crystal	symmetry	case	functional	remark	formation energy (EF = Eg/2) [eV]
BiScO3	C2/c	interstitial H, in the growth that favours it most	r2SCAN with HSE06 band edges	-	0.40
Cu2MgSnS4	I-42m	Sn on Mg's site, in the growth that favours it most	r2SCAN with HSE06 band edges	further charges may be stable	0.99